{"formula": "CsAg₂HgF₈ (cesium silver mercury fluoride)", "sg": "P1̄", "xc": "r2SCAN meta-GGA", "magnetic moment [μB/atom]": 0.08}
{"formula": "C16H24Mn2N2O10", "sg": "P-1", "xc": "r2SCAN+rVV10 shifted to the HSE06 gap", "refractive index at long wavelengths": 1.62, "electronic permittivity": 2.61, "refractive index at 589 nm": 1.63, "birefringence at long wavelengths": 0.145, "birefringence at 589 nm": 0.155, "Abbe number": 53}
{"formula": "Cu2InBSe4", "sg": "I-4", "case": "Si on B's site", "xc": "HSE06 hybrid DFT", "transition level above valence band (+1/0) [eV]": 1.70, "transition level below conduction band (+1/0) [eV]": 0.01}
{"formula": "YSb₂ (yttrium antimonide)", "sg": "Cmce", "xc": "r2SCAN+rVV10", "calculated band gap [eV]": 0.00}
{"formula": "Y₄Ni₂Zn₅ intermetallic", "sg": "P2/m", "xc": "r2SCAN meta-GGA", "resistivity times mean free path along worst axis [×10⁻¹⁶ Ω m²]": 19.4}
{"formula": "diruthenium phosphide (Ru₂P)", "sg": "Pnma", "xc": "r2SCAN meta-GGA", "unscreened plasma energy of free electrons [eV]": 2.32, "least unscreened plasma energy over polarisations [eV]": 2.06, "sunlight absorbed by an opaque piece [%]": 42, "daylight through a 10 nm film [%]": 16, "width of hyperbolic range [eV]": 0.00, "mean interband ε2 from 800 to 2500 nm": 39}
{"formula": "GaS₂ (gallium sulfide)", "sg": "P1̄", "case": "(111̄) surface plane, S-terminated, with Ga beneath", "xc": "r2SCAN+rVV10", "tensile surface stress averaged over directions [N/m]": 0.4}
{"formula": "Ti₁₃S₁₄ (titanium sulfide)", "sg": "Pm", "xc": "r2SCAN meta-GGA", "density [g/cm³]": 4.26, "energy above competing phases [meV/atom]": 37, "cohesive energy [eV/atom]": 5.40, "states at Fermi level [per eV per atom]": 0.21}
{"formula": "YCa₂SbO₆", "sg": "Pc", "xc": "r2SCAN meta-GGA", "electronic permittivity": 3.68, "ionic permittivity": 17.7, "refractive index": 1.92, "birefringence": 0.037, "reflectance below the gap": 0.099, "electronic polarisability [Å³ per formula unit]": 14.7}
{"formula": "Fe2Co3Ge", "sg": "P-3m1", "xc": "PBEsol+DMFT", "calculated band gap [eV]": 0.00}
{"formula": "LaAgZnIn intermetallic", "sg": "F4̄3m", "xc": "r2SCAN meta-GGA", "interband ε2 (3 eV)": 11, "interband ε2 (5 eV)": 6.1}
{"formula": "BaSrMn₂F₁₂ (barium strontium manganese fluoride)", "sg": "R3̄m", "xc": "AM05", "magnetic moment [μB/atom]": 0.38}
{"formula": "film of GaN(111)A [F4̄3m] on Si(111) [Fd3̄m], fit 3", "xc": "r2SCAN+rVV10 with HSE06 band edges", "valence offset (film less substrate) [eV]": -1.15, "conduction offset (film less substrate) [eV]": 0.735, "measured": "the interface of GaN with Si: valence band offset = 1.8 eV (in size), conduction band offset = 0.5 eV (in size)"}
{"formula": "TaRh intermetallic", "sg": "P4/mmm", "xc": "r2SCAN meta-GGA", "states at the Fermi level [per eV per atom]": 0.71}
{"formula": "YAuSnS₃ (yttrium gold tin sulfide)", "sg": "Pnma", "case": "for T = 600 K", "xc": "r2SCAN meta-GGA", "lattice thermal conductivity (a) [W/(m K)]": 0.53, "lattice thermal conductivity (b) [W/(m K)]": 0.87, "lattice thermal conductivity (c) [W/(m K)]": 0.59}
{"formula": "Hf₂Ir₃Al intermetallic", "sg": "P6₃/mmc", "xc": "r2SCAN meta-GGA", "field gradient's asymmetry (Hf)": 0.00, "field gradient Vzz (Al) [×10²¹ V/m²]": -2.86, "field gradient's asymmetry (Al)": 0.00}